Ta5W2Os2Cu (R-3m); PBE; volume of the unit cell (hexagonal axes, Z = 3) 491.7 Å³; volume per atom 16.39 Å³
Mn2MgO3 (C2/m); PET-OMat-S (machine-learned potential) (remark: doubtful); volume of the unit cell (Z = 2) 131.0 Å³
Sm3Os (Pnma); r²SCAN; volume of the unit cell (16 atoms) 452.2 Å³; volume per atom 28.26 Å³
Al2CuCo (R3m); MACE-MPA-0 (machine-learned potential); volume of the unit cell (hexagonal axes, 12 atoms) 159.8 Å³